DFT results

Formula  Space group  Case  Functional  Result
SrPdCuAl (10-11) surface  R3m  terminated by Al over Pd and, on the other side, terminated by Cu over Sr  DFT-r2SCAN  surface energy averaged over both terminations 1.14 J/m2; average tensile surface stress (τ11 + τ22)/2 0.5 N/m
La6Ti3O5Se9 (001) surface  C2/m  terminated by Se over Se, LaTiSe (out of La2TiSe) and Se and, on the other side, terminated by La (out of La2TiSe) over Se, O, O, Se, Se, La, La2Ti, La, Se, Se, O, O, Se, Se, Se, La2TiSe and Se  DFT-r2SCAN  surface energy averaged over both terminations 0.71 J/m2; average tensile surface stress (τ11 + τ22)/2 0.5 N/m
Y4Pd3Ge  Pmm2  (010) surface, ending in Y2Pd2 over Y2PdGe and, on the other side, ending in Y2PdGe over Y2Pd2  DFT-r2SCAN  surface energy averaged over both terminations 1.29 J/m2; average tensile surface stress (τ11 + τ22)/2 1.2 N/m
Ba2IrPtIn4 (001) surface  Amm2  terminated by Ba over 2 In and Ir and, on the other side, terminated by Ba over 2 In and Pt  DFT-r2SCAN  surface energy averaged over both terminations 0.67 J/m2; average tensile surface stress (τ11 + τ22)/2 1.0 N/m
Sc3ZnO  Pm-3m  (110) surface, ending in ScZnO over 2 Sc and, on the other side, ending in 2 Sc over ScZnO  DFT-r2SCAN  surface energy averaged over both terminations 1.75 J/m2; average tensile surface stress (τ11 + τ22)/2 1.5 N/m
LaY(AsO4)2  I-4  (001) surface, ending in 2 O over YAs and, on the other side, ending in 2 O over LaAs  DFT-r2SCAN  surface energy averaged over both terminations 0.81 J/m2; occupied surface-state energy referenced to the valence band top 0.33 eV; average tensile surface stress (τ11 + τ22)/2 2.0 N/m
Y2MnCoSi2C (100) surface  Cm  terminated by Y over C, Y and Si and, on the other side, terminated by Si over Co  DFT-r2SCAN  surface energy averaged over both terminations 1.95 J/m2; average tensile surface stress (τ11 + τ22)/2 0.8 N/m
Ir4Ge5 (100) surface  P-4c2  terminated by a half-occupied layer of Ge over Ge and Ge  DFT-r2SCAN  surface energy averaged over both terminations 1.91 J/m2; average tensile surface stress (τ11 + τ22)/2 1.7 N/m